{"formula": "MgBiO3", "sg": "R-3", "case": "+2% biaxial strain in the (10-10) plane", "xc": "DFT-LDA", "strain-induced change in total energy [meV/atom]": 7.247, "average in-plane normal stress (+ tensile, − compressive) [GPa]": 4.270}
{"formula": "Rh₅PtNi₄", "sg": "P3m1, #156", "case": "-1.2% [0001] uniaxial strain", "xc": "DFT (r2SCAN)", "remark": "doubtful", "strain-induced change in total energy [meV/atom]": 2.024, "applied uniaxial stress (σ > 0 for tension) [GPa]": -3.767}
{"formula": "Cs₂RbAsF₆", "sg": "Fm3̄m, #225", "case": "+1.6% [110] uniaxial strain", "xc": "WC", "strain-induced change in total energy [meV/atom]": 0.129, "applied uniaxial stress (σ > 0 for tension) [GPa]": 0.150}
{"formula": "wurtzite AlN", "case": "-2% [0001] uniaxial strain", "xc": "MEAM (force field)", "strain-induced change in total energy [meV/atom]": 3.003, "applied uniaxial stress (σ > 0 for tension) [GPa]": -4.362}
{"formula": "InGaNAs", "sg": "R3m, #160", "case": "biaxially strained by -3% in the (0001) plane", "xc": "DFT (PBEsol)", "strain-induced change in total energy [meV/atom]": 16.59, "average in-plane normal stress (+ tensile, − compressive) [GPa]": -4.998}
{"formula": "RbSrCO₃F", "sg": "P6̄m2, #187", "case": "biaxially strained by +2% in the (101̄0) plane, cell otherwise fixed", "xc": "DFT-LDA", "strain-induced change in total energy [meV/atom]": 4.580, "average in-plane normal stress (+ tensile, − compressive) [GPa]": 2.463}
{"formula": "hexagonal La₂O₃", "case": "[11̄00] axis strained by +1.5%, remaining dimensions unchanged", "xc": "PET-MAD-S 1.6+D3(BJ) (machine-learned potential)", "strain-induced change in total energy [meV/atom]": 2.253, "applied uniaxial stress (σ > 0 for tension) [GPa]": 2.905}
{"formula": "SiC", "sg": "Cmmm, #65", "case": "shear strain of +6.75% between the [010] and [100] directions", "xc": "r2SCAN+D3(BJ)", "strain-induced change in total energy [meV/atom]": 3.088, "τ [GPa]": 1.091}